{"formula": "CsCu3O2", "sg": "#164", "case": "temperature: 300", "xc": "r2SCAN+U", "lattice thermal conductivity along the most conductive direction at 300 K (BTE, r2SCAN+U) [W m-1 K-1]": 1.58, "average lattice thermal conductivity of the isotopically pure crystal at 300 K (BTE, r2SCAN+U) [W m-1 K-1]": 1.22, "four-phonon scattering fraction for heat-carrying modes at 300 K from the Boltzmann transport equation with r2SCAN+U [%]": 21.2, "phonon mean free path at 50% cumulative lattice thermal conductivity at 300 K (BTE, r2SCAN+U) [nm]": 3.1, "lattice thermal conductivity along the a axis at 300 K from the Boltzmann transport equation with r2SCAN+U [W m-1 K-1]": 1.58, "lattice contribution to the thermal conductivity along b at 300 K (Peierls–Boltzmann equation, r2SCAN with a Hubbard U correction) [W m-1 K-1]": 1.58}